compound & space group & method & remark & result \\
\hline
CsCrPuCl₆ (cesium chromium plutonium chloride) & No. 5 & r2SCAN+U+rVV10 & - & shortest Cr–Cl distance 2.40 Å; shortest Pu–Cl distance 2.67 Å; shortest Cs–Cl distance 3.42 Å \\
HgInAlTe₄ (mercury indium aluminum telluride) & No. 82 & optB88-vdW & without LO-TO splitting & maximum zone-center phonon frequency (no LO-TO splitting) 307 1/cm \\
SrBi₅ intermetallic & No. 65 & r2SCAN+rVV10 & - & absorptive part of the interband relative permittivity at 3 eV 11; absorptive part of the interband relative permittivity at 5 eV 4.4 \\
YScSe₃ (yttrium scandium selenide) & No. 146 & r2SCAN+rVV10 & - & energy above the hull (EAH) 38 meV per atom; cohesive energy Ec 5.38 eV/atom; crystallographic density Dx 4.63 g/cm³ \\